Task: estimate the r2SCAN result for NaIrSi (P2₁3, No. 198).
Answer: volume of the unit cell 251.5 Å³ and number of atoms in the cell 12

Q: What does r2SCAN give for Pd8Sb (I4/mmm)?
A: The unit-cell volume (18 atoms) is 277.4 Å³.

Q: What does PET-OMat-S (machine-learned potential) give for SnGe₄ (R3m, No. 160)?
A: The unit cell volume (hexagonal axes, 30 atoms) is 793.1 Å³.

Task: estimate the MS2 result for CdBi₂ (I4₁22, No. 98).
Answer: unit-cell volume 397.7 Å³, number of formula units Z 4 and volume per atom 33.14 Å³

Q: What does r²SCAN+rVV10 give for MgScSbO₅ (P4₂/mmc, No. 131)?
A: The conventional cell volume is 189.9 Å³ and the number of formula units Z is 2.

Q: What does HSE06+D3 give for As2OSe2 (C2/m)?
A: The unit cell volume is 421.9 Å³ and the number of atoms in the cell is 20.

Q: What does r²SCAN+rVV10 give for AgInSe₂ (R3̄m, No. 166)?
A: The volume of the unit cell (hexagonal axes, 12 atoms) is 265.9 Å³ and the volume per atom is 22.16 Å³.

Q: What does r2SCAN give for LaIr (P6₃/mmc, No. 194)?
A: The volume of the conventional unit cell is 100.4 Å³ and the number of atoms in the cell is 4.

Task: estimate the r2SCAN result for CuAl (Cmme, No. 67).
Answer: volume of the conventional unit cell 210.5 Å³ and number of atoms in the cell 16

Task: estimate the optB88-vdW result for Bi7Se11 (R-3m).
Answer: unit cell volume (hexagonal axes, Z = 3) 1600 Å³ and volume per atom 29.63 Å³

Task: estimate the HSE06 result for LaSiO (R3̄m, No. 166).
Answer: unit cell volume (hexagonal axes, 18 atoms) 360.7 Å³ and volume per atom 20.04 Å³

Task: estimate the r2SCAN result for Zn2V2Se3S3 (Pm).
Answer: volume of the unit cell 206.0 Å³, number of atoms in the cell 10 and volume per atom 20.60 Å³